DFT results

rVV10 run on In2TeSe (space group Cm), +2% uniaxial strain along [010] (remark: doubtful: it relaxed to a cell whose proportions differ from the given one's by over 8%) finished: volume = 31.1 Å³ per atom
DFT (r2SCAN) run on DyCoSn (space group Pnma, #62) finished: Sn 5p PDOS per atom integrated over occupied states = 3.2, centroid of the occupied Sn 5p PDOS (EF = 0) = -2.72 eV
WC run on Fe2GaGe (space group Fm-3m) finished: net magnetic moment μ = 0.00 μB per atom
hybrid DFT (HSE06) run on SnO₂ (space group Pnma, #62) finished: calculated smallest valence-to-conduction band separation at the same k-point = 3.21 eV, calculated band gap including spin-orbit coupling = 3.21 eV, calculated minimum direct band gap with spin-orbit coupling = 3.22 eV; vs experimental value: SnO2 (P42/mnm): band gap 3.6 eV (bulk); SnO2 (phase not stated): band gap 3.5 eV (before swift heavy ion irradiation)
r2SCAN+D3(BJ) run on ordered In₀.₅Ga₀.₅Se (space group Pmma, #51), two-dimensional crystal, 1L finished: surface electron affinity (EA) = 3.94 eV
DFT (r2SCAN) run on Sc₅Co (space group Cmcm, #63), (041)-oriented surface finished: work function φ = 3.46 eV
WC run on TaW2Ag (space group Fm-3m) (remark: doubtful) finished: Fermi velocity averaged over the Fermi surface = 2.394 10⁵ m/s
r2SCAN+rVV10 run on CdGaAlSe₄ (space group I-4, #82) finished: effective mass of electrons in the (001) plane = 0.17 m_e, electron effective mass along c = 0.29 m_e